orthorhombic Sr3P4 (Fdd2)
functional: derived from diffusion Monte Carlo on cohesion (with LDA's fixed nodes) and from the RPA on formation and cohesion (on r2SCAN's orbitals)
RPA underestimation of the cohesive energy: 0.03 eV/atom

hexagonal sodium bromide (NaBr) (P6_3/mmc)
functional: derived from diffusion Monte Carlo on cohesion (with LDA's fixed nodes) and from the RPA on formation and cohesion (on r2SCAN's orbitals)
RPA underestimation of the cohesive energy: 0.16 eV/atom